{"compound": "Au3RuSc4", "space_group": "P4/mmm", "method": "r²SCAN", "ruthenium electric field gradient (V_zz) [×10²¹ V/m²]": 5.55, "asymmetry parameter η of the Ru EFG tensor": 0.00, "magnitude of the Ru quadrupole coupling constant [MHz]": 61.7, "highest Ru NQR frequency [MHz]": 18.5}
{"compound": "SrBi2Ta2O9 (strontium bismuth tantalum oxide)", "space_group": "I4/mmm", "method": "r²SCAN", "magnetic moment [μB per atom]": 0.00}
{"compound": "MnWO4 (manganese tungsten oxide)", "space_group": "P2_1/c", "method": "r2SCAN+U", "electron effective mass along the c axis [m0]": 0.32, "effective mass of electrons along the crystallographic b axis [m0]": 0.54, "effective electron mass along a* [m0]": 6.9}
{"compound": "SrMg2Cu2Ge2", "space_group": "R-3m", "method": "r²SCAN", "maximum phonon energy [meV]": 37}
{"compound": "Al2CO (aluminium monoxycarbide)", "space_group": "P-4m2", "method": "PET-OMat-S (machine-learned potential)", "lowest optical phonon frequency at Γ (imaginary shown as negative) [1/cm]": 299.9, "orientation-averaged phonon thermal conductivity at 300 K [W/mK]": 45.91, "lattice contribution to the thermal conductivity normal to the c axis at 300 K [W/mK]": 51.83, "c-axis component of the lattice thermal conductivity tensor at 300 K [W/mK]": 34.05, "average lattice thermal conductivity of the isotopically pure crystal at 300 K [W/mK]": 45.99}
{"compound": "AlInTe3", "space_group": "Cc", "system": "Te_In", "method": "r2SCAN+rVV10 with HSE06 band edges", "remark": "further charges may be stable", "number of unpaired spins in charge state +1": 0.00, "number of unpaired spins in charge state 0": 1, "number of unpaired spins in charge state -1": 0.00, "number of unpaired spins in charge state -2": 1, "number of unpaired spins in charge state -3": 0.00}
{"compound": "Nb4Ta3Hf", "space_group": "P4/mmm", "method": "GGA-PBEsol", "volume per atom [Å3/atom]": 17.9}
{"compound": "Ta3V3Si2Ge", "space_group": "P-6", "method": "SevenNet-l3i5 (machine-learned potential)", "volume per atom [Å3/atom]": 14.9}
{"compound": "KRbGeSe2S", "space_group": "C2/m", "method": "r2SCAN+rVV10", "hole effective mass along b [m0]": 1.2, "hole effective mass at 12° from the c* axis [m0]": 1.9, "hole effective mass m_h* at 12° from [100] [m0]": 16}
{"compound": "Au2Pd9Fe", "space_group": "P4/mmm", "method": "r2SCAN+SOC", "magnetocrystalline anisotropy coefficient [MJ/m³]": -0.73, "magnetic anisotropy ΔE [meV per magnetic atom]": -0.82}
{"compound": "Au4Cu5Pd", "space_group": "P4/mmm", "method": "r²SCAN", "volume-normalized absorption cross section of a small nanosphere in water (400–700 nm) [μm²/μm³]": 26, "volume-normalized absorption cross section of a small nanosphere in water (700–1350 nm) [μm²/μm³]": 2.9}
{"compound": "MnMg30CaO32", "space_group": "P4/mmm", "method": "r2SCAN+U", "ratio of bulk modulus to shear modulus": 1.28, "P-wave velocity V_P [km s⁻¹]": 9.58, "sound velocity v_T (shear mode) [km s⁻¹]": 5.92, "average elastic wave velocity v_m [km s⁻¹]": 6.53, "T_D [K]": 918, "κ_min [W/mK]": 2.7}
{"compound": "Sn2Au2Ni", "space_group": "I4_1/amd", "method": "r²SCAN", "width of the photon-energy range with hyperbolic dispersion [eV]": 0.00, "mean imaginary dielectric constant ε₂ due to interband transitions at wavelengths of 800 to 2500 nm": 47}
{"compound": "AlCaSr", "space_group": "Cmcm", "method": "r²SCAN", "width of the photon-energy range with hyperbolic dispersion [eV]": 0.00, "mean imaginary dielectric constant ε₂ due to interband transitions at wavelengths of 800 to 2500 nm": 29}
{"compound": "GaBiGeO5", "space_group": "C2/c", "method": "r²SCAN", "number of electrons in occupied 4p states per Ga atom": 0.7, "centroid of the occupied Ga 4p PDOS (E_VBM = 0) [eV]": -4.06, "number of electrons in occupied 4s states per Ge atom": 0.6, "centroid of the occupied Ge 4s PDOS (E_VBM = 0) [eV]": -7.23, "number of electrons in occupied 4p states per Ge atom": 1.0, "centroid of the occupied Ge 4p PDOS (E_VBM = 0) [eV]": -4.26}
{"compound": "ordered Ba0.5Sr0.5Mg2CuIn", "space_group": "P4mm", "system": "superlattice with 1/1 periodicity", "method": "r²SCAN", "electronic density of states near the Fermi level (within about 0.4 eV) [states/eV per atom]": 0.619}